DFT results

NiAl₂O₄ (nickel aluminate) (P4₁22); PBEsol; shear modulus 103 GPa; Young's modulus 267 GPa